SrSnSiS4 [P2_1/m], valence-band holes
functional: HSE06 with spin–orbit coupling
Seebeck coefficient at 600 K (doping 1e+18 per cm³): 654 μV/K
Seebeck coefficient at 600 K (doping 1e+19 per cm³): 456 μV/K
Seebeck coefficient at 600 K (doping 1e+20 per cm³): 267 μV/K
Seebeck coefficient at 600 K (doping 1e+21 per cm³): 117 μV/K

(10-1)-oriented LaCeBr4 surface [P2/m], top layer a half layer of Br, then a half layer of Ce, a half layer of Br and LaBr2
functional: r2SCAN+rVV10
work function: 3.8 eV

Ca4As2Se [Fd-3m]
functional: r2SCAN+rVV10
isochoric specific heat at 298 K: 0.426 J/(g K)

MnNi6Sn [P-6m2]
functional: r2SCAN
magnetic moment: 0.8 μB/atom